Simulation summary

Formula, Space group, Case, Functional, Remark, Result
Al2 S6 Zn3, R3, holes, HSE06 with spin–orbit coupling, -, highest power factor over relaxation time (300 K) 11 ×10¹⁰ W/(m K² s); highest power factor over relaxation time (600 K) 23 ×10¹⁰ W/(m K² s); highest power factor over relaxation time (900 K) 33 ×10¹⁰ W/(m K² s)
orthorhombic GeSe, -, holes, HSE06 with spin–orbit coupling, -, "highest power factor over relaxation time (with a coefficient of at least 100 microvolt per K, 300 K) 12 ×10¹⁰ W/(m K² s)"
Cu1 In2 P1 S2, I-4m2, holes, r2SCAN with spin–orbit coupling, "The undoped crystal's own electrons and holes change the coefficient by 10 μV/K or more up to 10¹⁸ per cm³ at 300 K, up to 10¹⁹ at 600 K and up to 10²⁰ at 900 K, and the second set's often at heavier doping and lower temperature too. Those values, of which some even have their sign reversed, hang on the gap, and on giving electrons and holes the same relaxation time. r2SCAN usually makes a gap too narrow. HSE06 gives these bands a gap of 0.97 eV", highest power factor over relaxation time (300 K) 13 ×10¹⁰ W/(m K² s); highest power factor over relaxation time (600 K) 33 ×10¹⁰ W/(m K² s); highest power factor over relaxation time (900 K) 50 ×10¹⁰ W/(m K² s)
Cd1 Mg2 S2 Se1, Cmc2_1, conduction-band electrons, HSE06 with spin–orbit coupling, -, highest power factor over relaxation time (300 K) 2.0 ×10¹⁰ W/(m K² s); highest power factor over relaxation time (600 K) 5.4 ×10¹⁰ W/(m K² s); highest power factor over relaxation time (900 K) 9.7 ×10¹⁰ W/(m K² s)